{"formula": "P in Cu at 750 K", "xc": "DFT-r2SCAN", "free energy change per solute atom on segregation from the bulk to grain boundaries [eV]": -0.839, "segregation energy at the most favorable site [eV]": -1.05, "change in crystal volume due to one solute atom [Å^3]": 1.30}
{"formula": "lanthanum in palladium at 800 K", "xc": "DFT-r2SCAN", "free energy change per solute atom on segregation from the bulk to grain boundaries [eV]": -0.810, "segregation energy at the most favorable site [eV]": -1.248, "change in crystal volume due to one solute atom [Å^3]": 13.741}